DFT results

r2SCAN+rVV10 predicts that rhombohedral In2Te6Zn3 (R3) has a total magnetic moment per atom of 0.0 μB per atom. DFT (r2SCAN) gives rhombohedral Co4S3Sn6Te3 (R3) a lattice thermal conductivity κa at room temperature from r2SCAN BTE calculations of 2.29 W/mK, a r2SCAN lattice thermal conductivity κL in the b direction at room temperature from the phonon Boltzmann equation of 2.29 W/mK, a κL,c(300 K) from DFT (r2SCAN) + phonon BTE of 2.87 W/mK, a phonon mean free path at 50% cumulative lattice thermal conductivity at room temperature (BTE, r2SCAN) of 108.9 nm, an isotopically pure average lattice thermal conductivity at room temperature (r2SCAN, BTE) of 2.51 W/mK and a 4ph scattering rate Γ_4ph normalised by the total rate for heat-carrying modes at room temperature (BTE with r2SCAN force constants) of 9.9 %.